DFT results

- PoTe3O12 [R-3], temperature: 300: Boltzmann equation in the hybrid HSE06 mean lattice thermal conductivity in HSE06 at 300 K 35.8 W/(m K), lattice thermal conductivity in its worst direction at 300 K by the Boltzmann equation in HSE06 31.62 W/(m K), ratio of the best direction's lattice thermal conductivity to the worst's at 300 K by the Boltzmann equation in HSE06 1.39, mean width of the phonons, as a share of their frequency, at 300 K by the Boltzmann equation in HSE06 0.80 %, share of the lattice thermal conductivity that is tunnelling between modes at 300 K by the Boltzmann equation in HSE06 2.00 %